Simulation summary

Crystal; Symmetry; Functional; Density ρ [g/cm³]; Energy above the lowest-energy combination of other phases [meV/atom]; D(EF) [per eV per atom]
BiNi2AlO6; Pbcm; r2SCAN+U+rVV10; 7.37; 89; 0.39